DFT results

trigonal ordered Rb0.5K1.5NaBi (P3m1) by r2SCAN+rVV10 -> distance to the next valence band 0.00 eV
monoclinic C17H18O4 (Cc) by r2SCAN+rVV10 -> distance to the next valence band 0.00 eV
PbMg(SO4)2 (C2/m) by DFT (r2SCAN) -> distance to the next valence band 0.00 eV
tetragonal Cs2BaP4O12 (I-4) by DFT (r2SCAN) -> distance to the next valence band 0.00 eV
Mg5PaN5 (C2/m) by DFT (r2SCAN) -> distance to the next valence band 0.11 eV
rhombohedral NdBrF2 (R-3m) by r2SCAN+rVV10 -> distance to the next valence band 0.00 eV
triclinic C7H10OS4Si (P-1) by r2SCAN+rVV10 -> distance to the next valence band 0.01 eV
LiNbO3 (Pbcm) by DFT (r2SCAN) -> distance to the next valence band 0.00 eV
Ba2ZnSb2 (Ibam) by r2SCAN+rVV10 -> distance to the next valence band 0.00 eV
tetragonal RbLiCdS2 (I-4m2) by r2SCAN+rVV10 -> distance to the next valence band 0.07 eV
Cs3Zr7BCl20 (R-3c) by r2SCAN+rVV10 -> distance to the next valence band 0.00 eV
monoclinic PbHf3O8 (P2) by DFT (r2SCAN) -> distance to the next valence band 0.01 eV
In2SiO5 (Pnnm) by DFT (r2SCAN) -> distance to the next valence band 0.00 eV
monoclinic FrGaSe2 (C2/c) by r2SCAN+rVV10 -> distance to the next valence band 0.08 eV
Na2NpN3 (C2/m) by DFT (r2SCAN) -> distance to the next valence band 0.26 eV
monoclinic Cs2KAsO4 (P2_1/m) by DFT (r2SCAN) -> distance to the next valence band 0.00 eV
BiCuOS (P4/nmm) by DFT (r2SCAN) -> distance to the next valence band 0.00 eV
Rb3Nd(BO3)2 (P-3m1) by DFT (r2SCAN) -> distance to the next valence band 0.16 eV
tetragonal copper(I) azide (I4_1/amd) by r2SCAN+rVV10 -> distance to the next valence band 0.00 eV
monoclinic KNa5H6 (C2/m) by DFT (r2SCAN) -> distance to the next valence band 0.00 eV
monoclinic AcGaSe3 (C2/m) by r2SCAN+rVV10 -> distance to the next valence band 0.03 eV
monoclinic Na6ICl5 (C2/m) by r2SCAN+rVV10 -> distance to the next valence band 0.01 eV
tetragonal Bi2PoO4Se (P4/mmm) by DFT (r2SCAN) -> distance to the next valence band 0.16 eV
triclinic cadmium arsenate (P-1) by DFT (r2SCAN) -> distance to the next valence band 0.13 eV
orthorhombic AgSbSiO5 (Pnna) by DFT (r2SCAN) -> distance to the next valence band 0.00 eV
tetragonal Cs2AgAuBr2Cl4 (I4/mmm) by r2SCAN+rVV10 -> distance to the next valence band 0.85 eV
monoclinic RbBeInF4 (P2_1/m) by DFT (r2SCAN) -> distance to the next valence band 1.89 eV
Sr2PN3 (Cmcm) by DFT (r2SCAN) -> distance to the next valence band 0.07 eV
monoclinic RbKCd3O4 (Cm) by DFT (r2SCAN) -> distance to the next valence band 0.05 eV
monoclinic Cd3AsI2Br (Pm) by r2SCAN+rVV10 -> distance to the next valence band 0.16 eV
GaAlP2 (P-4m2) by DFT (r2SCAN) -> distance to the next valence band 0.00 eV
Ba4RuRe2O12 (R-3m) by DFT (r2SCAN) -> distance to the next valence band 0.00 eV